DFT results

[r2SCAN shifted to the HSE06 gap] SrZn2(AsO4)2 [P21/c]: refractive index n (λ → ∞) = 1.67, optical dielectric constant = 2.80, index of refraction n for 589 nm light = 1.69, static electronic birefringence = 0.009, birefringence value (Δn) at λ = 589 nm = 0.010, Abbe value = 50
[r²SCAN] TaNb5W6 [Immm]: absorption cross section per unit volume of a small sphere in water from 400 to 700 nm = 13 μm²/μm³, absorption cross section per unit volume of a small sphere in water from 700 to 1350 nm = 4.2 μm²/μm³
[r²SCAN] rock-salt quicklime, +0.8% uniaxial strain along [110]: E_strain = 0.536 meV/atom, σ (uniaxial, tension positive) = 1.553 GPa
[r2SCAN shifted to the HSE06 gap] BaZn2(BO3)2 [P-1]: direct-transition absorption onset at α = 1 × 10⁴ cm⁻¹ = 5.56 eV, calculated optical absorption onset relative to E_g = 0.56 eV, direct-transition absorption onset at α = 10 × 10⁴ cm⁻¹ = 6.82 eV, direct-transition absorption coefficient α(589 nm) = 0.00 per μm, ideal solar cell efficiency η (thickness L = 0.5 μm, direct absorption) = 0.0 %
[r²SCAN] RaYb2F8 [C2/m]: mean atomic volume = 14 Å³ per atom
[r2SCAN+U] Tl-2212 (Tl2212): ħω_p = 1.00 eV, r.m.s. Fermi speed = 2.74 ×10⁵ m/s, bulk resistivity × electron mean free path = 144 ×10⁻¹⁶ Ω m², min. plasma freq. = 0.11 eV, largest intraband plasma frequency = 1.23 eV, resistivity–mean free path product along the best axis = 96.6 ×10⁻¹⁶ Ω m²
[r²SCAN] Ti3N2 [C2/m]: shear modulus = 106 GPa, modulus of elasticity in tension = 273 GPa
[HSE06+D3(BJ)] XeC2O4F2 [P-1], on the lattice of XeN2O4F2: calculated E_g^dir = 5.531 eV
[r2SCAN+rVV10] anti-K2NiF4-type Sr4Sb2O: shear modulus = 30.7 GPa, modulus of elasticity in tension = 75.2 GPa, Poisson coefficient = 0.22, ρ_calc = 4.79 g/cc, bulk modulus −V(∂P/∂V) = 45.0 GPa, universal elastic anisotropy index = 0.16
[r2SCAN+U] Rb2CeNb2O7 [Cmcm]: mean Bader charge on rubidium atoms = 0.85 e, mean Bader charge on cerium atoms = 2.14 e, mean Bader charge on niobium atoms = 2.66 e, mean Bader charge on oxygen atoms = -1.31 e
[r2SCAN+rVV10 with HSE06 band edges] Tl(10-10)/1L-WSe2 contact (remark: this method failed a lab check: a barrier's change between two contacts, against spectra): φ_Bn = 0.48 eV, φ_Bp = 1.269 eV
[r²SCAN] V6NS2 [C2/m]: ħω_p = 2.95 eV, r.m.s. Fermi speed = 2.35 ×10⁵ m/s, bulk resistivity × electron mean free path = 14.4 ×10⁻¹⁶ Ω m², min. plasma freq. = 2.59 eV, largest intraband plasma frequency = 3.15 eV, resistivity–mean free path product along the best axis = 12.2 ×10⁻¹⁶ Ω m²
[r²SCAN] InGa3Bi [C2/m]: mean Bader charge on indium atoms = 0.24 e, mean Bader charge on gallium atoms = -0.05 e, mean Bader charge on bismuth atoms = -0.09 e
[r²SCAN] ZrTaNb14 [Cmmm]: average atomic basin volume of zirconium from Bader analysis = 15.6 Å³, average atomic basin volume of tantalum from Bader analysis = 20.4 Å³, average atomic basin volume of niobium from Bader analysis = 18.3 Å³
[r²SCAN] Sc3ZnIn [Cmcm]: ħω_p = 2.88 eV, r.m.s. Fermi speed = 3.71 ×10⁵ m/s, bulk resistivity × electron mean free path = 24.0 ×10⁻¹⁶ Ω m², min. plasma freq. = 1.42 eV, largest intraband plasma frequency = 3.43 eV, resistivity–mean free path product along the best axis = 17.5 ×10⁻¹⁶ Ω m²
[r2SCAN with HSE06 band edges] CuAlSeS [I212121], Cu vacancy (V_Cu), in the growth that favours it most: E_f(q = 0, E_F = E_VBM) = 0.77 eV, E_f(q = -1, E_F = E_VBM) = 0.92 eV